First-principles data

According to r2SCAN, europium tantalum sulfide (EuTa2S6) [P-31m, No. 162] has a volume of 24.1 Å³/atom.
At the PBEsol level, CoFe3N4 [Amm2] shows a volume of 9.2 Å³/atom.